Calculated properties

Q: What does r2SCAN+U give for Ba2Cu2CmNbO8 [P4/mmm]?
A: The energy above hull is 0.0 meV/atom, the density is 7.69 g/cm³, the net moment is 0.00 μB per formula unit and the formation energy with spin-orbit coupling is -2.628 eV/atom.